Crystal & Symmetry & Functional & Result \\
\hline
Ag$_{2}$HgSiTeS$_{3}$ & No. 8 & r2SCAN+rVV10 & elastic stiffness constant C$_{11}$ 93.8 GPa; elastic stiffness constant C$_{12}$ 30.3 GPa; elastic stiffness constant C$_{13}$ 46.3 GPa; elastic stiffness constant C$_{22}$ 68.4 GPa; elastic stiffness constant C$_{23}$ 40.3 GPa; elastic stiffness constant C$_{33}$ 63.5 GPa \\
PdRhIrS4 & #74 & DFT-r2SCAN & elastic stiffness constant C$_{11}$ 161 GPa; elastic stiffness constant C$_{12}$ 106 GPa; elastic stiffness constant C$_{13}$ 123 GPa; elastic stiffness constant C$_{22}$ 184 GPa; elastic stiffness constant C$_{23}$ 123 GPa; elastic stiffness constant C$_{33}$ 127 GPa \\
Cu7ZnAl4 & P-1 & DFT-r2SCAN & elastic stiffness constant C$_{11}$ 286 GPa; elastic stiffness constant C$_{12}$ 50.0 GPa; elastic stiffness constant C$_{13}$ 83.9 GPa; elastic stiffness constant C$_{22}$ 268 GPa; elastic stiffness constant C$_{23}$ 95.4 GPa; elastic stiffness constant C$_{33}$ 229 GPa \\
MnGa$_{2}$Se$_{4}$ & No. 121 & DFT-r2SCAN & elastic stiffness constant C$_{11}$ 64.1 GPa; elastic stiffness constant C$_{12}$ 45.1 GPa; elastic stiffness constant C$_{13}$ 26.8 GPa; elastic stiffness constant C$_{33}$ 54.5 GPa; elastic stiffness constant C$_{44}$ 23.2 GPa; elastic stiffness constant C$_{66}$ 43.6 GPa \\